Computed values

Task: estimate the r2SCAN result for HgLiNa2F6 in No. 1.
Answer: volume of the conventional unit cell (Z = 1) 130.4 Å³

Task: estimate the r2SCAN result for Sc3YO6 in No. 73.
Answer: cell volume (80 atoms) 1011 Å³ and volume per atom 12.64 Å³

Q: What does PBEsol+D3 give for Cd3MgSe2Te2 in No. 35?
A: The volume of the unit cell is 472.8 Å³ and the number of formula units Z is 2.

Q: What does PBEsol give for CaB2GeO6 in R-3?
A: The volume of the conventional unit cell (hexagonal axes, 30 atoms) is 300.7 Å³.

Task: estimate the r2SCAN result for Nd2GeO5 in No. 14.
Answer: unit cell volume 464.6 Å³, number of atoms in the cell 32 and volume per atom 14.52 Å³

Task: estimate the PBEsol result for AlPt3Sc2 in No. 166.
Answer: volume of the unit cell (hexagonal axes, 18 atoms) 299.5 Å³

Task: estimate the r2SCAN result for K2TaNbO6 in Imm2.
Answer: unit-cell volume 257.3 Å³, number of formula units Z 2 and volume per atom 12.86 Å³

Q: What does PBEsol give for AlAuTi in No. 107?
A: The cell volume is 95.44 Å³, the number of formula units Z is 2 and the volume per atom is 15.91 Å³.

Task: estimate the r2SCAN result for Heusler InAu2Pr.
Answer: unit cell volume (16 atoms) 360.0 Å³

Q: What does r2SCAN+rVV10 give for manganese tribromide in No. 146?
A: The cell volume V (hexagonal axes) is 650.4 Å³ and the number of atoms in the cell is 24.

Task: estimate the PBEsol result for TaNbWMo in P4/nmm.
Answer: unit-cell volume 131.2 Å³ and number of atoms in the cell 8

Task: estimate the r2SCAN result for CrGdSrO4 in No. 12.
Answer: volume of the unit cell (28 atoms) 357.6 Å³

Task: estimate the HSE06 result for Hf3ScO2S2 in No. 156.
Answer: volume of the unit cell 112.6 Å³ and number of formula units Z 1

Task: estimate the MACE-MPA-0 (machine-learned potential) result for TiHg in P4/mmm.
Answer: cell volume 37.60 Å³ and number of formula units Z 1

Task: estimate the HSE06+D3 result for PbLa2I2 in No. 166.
Answer: unit-cell volume (hexagonal axes, 15 atoms) 615.6 Å³

Task: estimate the r2SCAN+D3(BJ) result for CuInO in No. 67.
Answer: unit cell volume 205.0 Å³ and number of formula units Z 4

Q: What does PET-MAD-S 1.6 (machine-learned potential) give for InLuRbFrI6 in No. 216?
A: The conventional cell volume (Z = 4) is 1944 Å³.

Q: What does GAM give for SnSr3S in No. 221?
A: The volume of the conventional unit cell is 189.3 Å³ and the number of atoms in the cell is 5.

Q: What does r2SCAN give for BaAg2TiSe4 in I222?
A: The conventional cell volume (16 atoms) is 436.0 Å³.

Q: What does r2SCAN give for Ba5O10H2 in No. 1?
A: The unit cell volume (17 atoms) is 265.9 Å³ and the volume per atom is 15.64 Å³.

Task: estimate the HSE06 result for NaTaB2O6 in No. 147.
Answer: unit cell volume 136.2 Å³ and number of atoms in the cell 10

Q: What does PBEsol give for In3SbAs2 in No. 44?
A: The conventional cell volume is 363.1 Å³ and the number of atoms in the cell is 12.

Q: What does MACE-MPA-0+D3(BJ) (machine-learned potential) give for arsenic trichloride in No. 19?
A: The conventional cell volume is 483.4 Å³, the number of atoms in the cell is 16 and the volume per atom is 30.21 Å³.

Q: What does r2SCAN give for Fe2SrNAs in No. 63?
A: The unit cell volume is 282.4 Å³, the number of atoms in the cell is 20 and the volume per atom is 14.12 Å³.

Task: estimate the HSE06 result for TlAg2NaSe2 in No. 164.
Answer: volume of the unit cell (6 atoms) 149.5 Å³

Task: estimate the r2SCAN+rVV10 result for Pb2Si4C5Ge in No. 156.
Answer: volume of the conventional unit cell (Z = 1) 172.6 Å³

Task: estimate the MACE-MPA-0 (machine-learned potential) result for manganese dioxide in No. 102.
Answer: conventional cell volume 58.69 Å³ and number of formula units Z 2

Q: What does BLYP give for stephanite (Ag5SbS4) (remark: it relaxed far from the starting structure)?
A: The cell volume V (40 atoms) is 1056 Å³.

Task: estimate the vdW-DF2 result for Ba4SiGeO4Se4 in No. 6.
Answer: cell volume (14 atoms) 355.9 Å³

Q: What does r2SCAN+rVV10 give for CuKTe2 in No. 127?
A: The cell volume (Z = 2) is 247.4 Å³.

Q: What does HSE06 give for Cd2Zn2SSe2Te in No. 38?
A: The volume of the unit cell is 424.5 Å³, the number of formula units Z is 2 and the volume per atom is 26.53 Å³.

Q: What does r2SCAN give for VAu3Te4 in No. 111?
A: The cell volume is 220.9 Å³ and the number of atoms in the cell is 8.